r²SCAN+rVV10 with HSE06 band edges run on ML BiOBr/TiS2 interface (remark: this method failed a lab check: a barrier's change between two contacts, against spectra) finished: p-type Schottky barrier = 2.06 eV
r²SCAN with HSE06 band edges run on FeMg in contact with a-Al2O3 (remark: a learned potential made the glass; doubtful) finished: p-type Schottky barrier = 4.809 eV
r²SCAN with HSE06 band edges run on TiZr in contact with a-Al2O3 (remark: a learned potential made the glass; doubtful) finished: p-type Schottky barrier = 4.654 eV
r²SCAN with HSE06 band edges run on largely disordered Tl in contact with a-HfO2, with 7 O/nm² at the interface (remark: a learned potential made the glass; doubtful) finished: p-type Schottky barrier = 2.487 eV
r²SCAN with HSE06 band edges run on largely disordered RuZr in contact with a-HfO2, with 4.5 O/nm² at the interface (remark: a learned potential made the glass; doubtful) finished: p-type Schottky barrier = 4.061 eV
r²SCAN with HSE06 band edges run on crystalline W3TaN4 in contact with a-HfO2, with 4.5 O/nm² at the interface (remark: a learned potential made the glass; doubtful) finished: p-type Schottky barrier = 3.39 eV
r²SCAN with HSE06 band edges run on V contact on Ga2AsSb (110) (remark: this method failed a lab check: a barrier's change between two contacts on one III–V crystal; this method failed a lab check: a barrier's change between two nitrides or other such compounds on Si or Ge) finished: p-type Schottky barrier = 0.36 eV
r²SCAN with HSE06 band edges run on Mo3Ir in contact with a-HfSiO4 (remark: a learned potential made the glass; doubtful) finished: p-type Schottky barrier = 4.48 eV
r²SCAN with hybrid band edges run on a-Be0.9Si0.1O1.1 gate dielectric on GaN (remark: a learned potential made the glass) finished: hole tunneling barrier = 2.207 eV
r²SCAN with HSE06 band edges run on Sc3Be in contact with a-SiO2 (remark: a learned potential made the glass; doubtful) finished: p-type Schottky barrier = 5.798 eV
r²SCAN with hybrid band edges run on amorphous Si0.6Al0.4O1.54N0.17 on GaN (remark: a learned potential made the glass) finished: hole tunneling barrier = 0.775 eV
r²SCAN with HSE06 band edges run on largely disordered Ca3Lu on amorphous ZrO2 with 7 O/nm² between them (remark: a learned potential made the glass; doubtful) finished: p-type Schottky barrier = 4.483 eV
r²SCAN with HSE06 band edges run on crystalline Ru3Ir in contact with a-HfO2, with 2 O/nm² at the interface (remark: a learned potential made the glass; doubtful) finished: p-type Schottky barrier = 2.995 eV
r²SCAN with HSE06 band edges run on crystalline PdTc on amorphous HfO2 with 4.5 O/nm² between them (remark: a learned potential made the glass; doubtful) finished: p-type Schottky barrier = 2.698 eV
r²SCAN with HSE06 band edges run on W in contact with a-SiO2 (remark: a learned potential made the glass; doubtful) finished: p-type Schottky barrier = 5.00 eV
r²SCAN with hybrid band edges run on a-Y0.8Ba0.2O1.4 gate dielectric on 4H-SiC (remark: a learned potential made the glass) finished: hole tunneling barrier = 2.327 eV